DFT results

We ran r2SCAN (on a learned potential's structures, which DFT didn't relax again where its forces were small, with any size correction from that potential's own relaxations) on hexagonal BaTiO3 in P63/mmc (ion: O, by: vacancy, directions: 1) and found that its migration barrier for O by vacancies along the easiest path is 1.45 eV.